Computed values

According to HSE06 hybrid DFT, Al$_{2}$K$_{2}$Se$_{3}$S (P1, #1) has a mean distance from Se to its 2 nearest neighbours of 2.393 Å.